First-principles data

GaAuHf (space group P-62m) | DFT (r2SCAN) | unit cell volume (9 atoms) 162.5 Å³ | volume per atom 18.06 Å³
ZnO (space group F-43m) | MACE-MPA-0 (machine-learned potential) | unit cell volume (8 atoms) 99.40 Å³ | volume per atom 12.43 Å³
Al2Ga2InAs5 (space group Imm2) | r2SCAN+D3(BJ)-ATM | unit cell volume 472.1 Å³ | number of formula units Z 2
Rb2W3Mo3Te6 (space group P-6) | DFT (r2SCAN) | unit cell volume 403.1 Å³ | number of formula units Z 1
MgCoTi2O6 (space group R3) | rigid-ion Morse (force field) | unit cell volume (hexagonal axes) 317.5 Å³ | number of formula units Z 3
AlLiS2 (space group C2) | PBE+D3(BJ) | unit cell volume (8 atoms) 147.2 Å³
GaCdLa2 (space group Amm2) | RPBE | unit cell volume 245.3 Å³ | number of atoms in the cell 8
RhLaSe3 (space group Pnma) | r2SCAN+rVV10 | unit cell volume 440.0 Å³ | number of formula units Z 4 | volume per atom 22.00 Å³
GaFe (space group P6/mmm) | DFT (r2SCAN) | unit cell volume (Z = 3) 89.00 Å³ | volume per atom 14.83 Å³
In3AuAl3Ge2 (space group P-62m) | DFT (r2SCAN) | unit cell volume 179.8 Å³ | number of formula units Z 1 | volume per atom 19.98 Å³
Al2ZnSe4 (space group I-42m) | hybrid DFT (HSE06) | unit cell volume 336.8 Å³ | number of formula units Z 2 | volume per atom 24.06 Å³
Sn2VTa (space group I4mm) | hybrid DFT (HSE06) | unit cell volume 164.7 Å³ | number of formula units Z 2 | volume per atom 20.58 Å³